First-principles data

formula & symmetry & case & theory & electronic specific heat coefficient C$_{el}$/T [mJ/(mol K²)] & measured \\
\hline
VZrCN & P4mm & in the unit cell of TiZrCN & PBEsol+DMFT & 12.624 & - \\
Zr6CrAs2 & P-62m & at 10 GPa & PBEsol+DMFT & 17.280 & - \\
La$_2$RhC & Immm & - & PBEsol+DMFT & 8.800 & - \\
TiRhCoCd & I$\bar{4}$m2 & in the unit cell of TiRhCoIn & PBEsol+DMFT & 2.784 & - \\
V4GeTe8 & F-43m & - & PBEsol+DMFT & 114.99 & - \\
Ir2CoAl & P3m1 & - & PBEsol+DMFT & 12.120 & - \\
YCoIn$_2$ & Cmcm & - & PBEsol+DMFT & 12.008 & - \\
IrNiO$_4$ & P2/c & (001) facet, 7.5 Å slab & PBEsol+DMFT & 27.066 & - \\
FeSi & P2$_1$/c & +1.6% [100] uniaxial strain, lateral dimensions fixed & PBEsol+DMFT & 9.534 & FeSi (cubic, P213): Sommerfeld coefficient 5.1 mJ/(mol K²) (linear term below 0.1 K, from defect-induced carriers) \\
Hf$_2$Mn$_3$Fe & R$\bar{3}$m & (10$\bar{1}$0) biaxial strain, ε$_∥$ = +2.25%, ε$_⊥$ = 0 & PBEsol+DMFT & 58.314 & - \\
YRuIn$_5$ & P4/mmm & - & PBEsol+DMFT & 6.615 & - \\
LiRhSi$_2$ & P2$_1$/m & - & PBEsol+DMFT & 2.552 & - \\
NiAgCu$_2$ & I4/mmm & (100) facet, 7.5 Å slab & PBEsol+DMFT & 9.936 & - \\
FeGe2 & I4/mcm & at 3 GPa & PBEsol+DMFT & 29.376 & - \\
Hf$_8$Ni$_4$As$_3$P & Cm & +0.75% equibiaxial strain in (001) & PBEsol+DMFT & 28.03 & - \\
Co & R-3m & - & PBEsol+DMFT & 12.94 & Co (hex, P63/mmc): Sommerfeld coefficient 4.7 mJ/(mol K²) \\